Calculated properties

HSE12 predicts that the Ta2Nb2CN3 (11-20) surface (#164) (4.6 Å film) has a computed bandgap energy of 0.0 eV.